formula & space group & functional & remark & result \\
\hline
B$_4$Hf$_3$InPb & P3m1 & r²SCAN & - & net moment 0.00 μB/formula unit \\
CaF$_{11}$In$_4$Na$_{15}$O$_9$ & Pm & r²SCAN & - & magnetic moment per formula unit 0.00 μB \\
SrLaAuS3 & Cmcm & r2SCAN+rVV10 & - & magnetic moment 0.00 μB per formula unit \\
CsO$_3$Pa & Pm-3m & GGA-PBE & - & net magnetic moment 0.00 μB per formula unit \\
nickel carbodiimide & Cmcm & PBEsol+SOC & - & M$_{tot}$ per f.u. 0.00 μ_B \\
cadmium selenite & Pnma & r2SCAN+rVV10 & - & total magnetic moment per formula unit 0.00 μB \\
F$_9$OP & P6$_3$ & r2SCAN+rVV10 & - & net magnetic moment 0.00 μB/formula unit \\
CuFe$_2$Pt & P4/mmm & PBEsol+SOC & - & net moment 6.1 μB/formula unit \\
AlGaNb$_2$Pt$_2$ & P-4m2 & HSE & - & magnetic moment per formula unit 0.00 μB \\
Cu$_4$MnS$_4$ & P-43m & r²SCAN & - & total spin moment per formula unit 3.00 μB \\
Os2AlInO8 & P-1 & r²SCAN & another spin order may be lower & total magnetic moment 1.85 μB per formula unit \\
BiRhSc & P-62m & r²SCAN & - & total spin moment 0.00 μB per formula unit \\
BCoFe & P6$_2$22 & r²SCAN & - & total spin moment per formula unit 3.68 μB \\
B2 CoHf & - & B3LYP & - & total spin moment 1.0 μB per formula unit \\
Fe$_3$Ga$_2$InNb$_3$Ni$_3$ & Imm2 & MS-B86bl & another spin order may be lower & net moment 5.94 μB/formula unit \\
Ag$_2$Cr$_3$S$_5$SeTe & P3 & GGA-PBEsol & another spin order may be lower & net magnetic moment 1.99 μB per formula unit \\
Al2MoO6 & P42/mnm & r2SCANh & - & magnetic moment per formula unit 0.00 μB \\
stannite Cu2ZnGeSe4 & I-42m & r²SCAN & - & magnetic moment per formula unit 0.00 μB \\
Co$_7$Fe$_2$Pd$_3$ & Cm & GGA-PBEsol & another spin order may be lower & total spin moment 18.10 μB per formula unit \\
α-uranium oxytetrafluoride & - & r2SCAN+rVV10 & - & total magnetic moment 0.00 μB per formula unit \\
Nd$_3$NiPd$_2$Sn$_3$ & P-62m & GGA-PBE & 4f moments left out & magnetic moment per formula unit 0.00 μB \\
La$_3$Mg$_2$Si$_3$ & P6$_3$/mcm & r2SCAN+rVV10 & - & magnetic moment 0.00 μB per formula unit \\
CoGeS$_4$ & P1 & r2SCAN+rVV10 & - & magnetic moment per formula unit 0.00 μB \\
Co$_8$NbTa$_2$Ti & R3m & LDA & - & total spin moment 0.04 μB per formula unit \\
As$_2$CaCo$_2$ & I4/mmm & LDA & - & total spin moment 1.19 μB/formula unit \\
magnesium zirconate & R-3 & HSE & - & total spin moment per formula unit 0.00 μB \\
Co$_2$Mn$_3$Ni$_2$Pt & Fmm2 & r²SCAN & doubtful: it relaxed to a cell whose proportions differ from the given one's by over 8% & magnetic moment 0.00 μB/formula unit \\
Sn$_3$ZnZr$_5$ & P6$_3$/mcm & r²SCAN & - & total magnetic moment per formula unit 0.00 μB \\
Y3Co7Pt2 & R-3m & LDA & another spin order may be lower & total magnetic moment per formula unit 7.47 μB \\
P$_4$Rh$_6$Sc & P-6m2 & GGA-PBE & - & total spin moment per formula unit 0.00 μB \\
Au$_2$I$_8$U & P-1 & r2SCAN+rVV10 & - & magnetic moment 0.00 μB per formula unit \\
Ba$_3$O$_5$TeYb$_2$ & P4/mmm & r²SCAN & - & total spin moment 0.00 μB/formula unit \\